Simulation summary

| compound | space group | theory | remark | result |
|---|---|---|---|---|
| Nd₂Fe₁₂P₇ | #174 | r2SCAN meta-GGA | 4f moments left out; the magnetic order is undecided | net magnetic moment per formula unit 0.00 μB |
| NiFeF₇ | #2 | r2SCAN meta-GGA | - | net magnetic moment per formula unit 0.00 μB |
| α-BaZn₂As₂ | #62 | HSE06 hybrid DFT | - | magnetic moment 0.00 μB/formula unit |
| CsIr2AsP | I4mm | DFT (PBE) | - | net magnetic moment 0.00 μB/formula unit |
| TiVCrN3 | P-3m1 | DFT (PBEsol) | another spin order may be lower | magnetic moment 2.04 μB per formula unit |
| ZnNi₃S₄ | #156 | r2SCAN+rVV10 | - | total spin moment per formula unit 0.00 μB |
| EuLaPd2Sb2 | P-3m1 | r2SCAN meta-GGA | another spin order may be lower | total magnetic moment per formula unit 6.77 μB |
| La₂CF | #227 | r2SCAN meta-GGA | - | magnetic moment 0.00 μB/formula unit |
| K₂EuP₂S₇ | #5 | r2SCAN+rVV10 | - | total spin moment 6.02 μB per formula unit |
| Hg(NH2)Cl | Pmma | r2SCAN+D3 | - | magnetic moment 0.00 μB per formula unit |
| BaSF | #64 | r2SCAN meta-GGA | - | net moment per formula unit 0.00 μB |
| Sr₂Sc₂O₅ | #46 | r2SCAN meta-GGA | - | magnetic moment 0.00 μB/formula unit |